DFT results

According to r2SCAN+rVV10, Rb4HCl3 [Cmmm] has an effective hole mass along the crystallographic c axis of 3.2 m_e.
At the HSE12 level, Pb₂Sn₂SeTe₃ [R-3m] shows a calculated Eg^dir of 0.544 eV.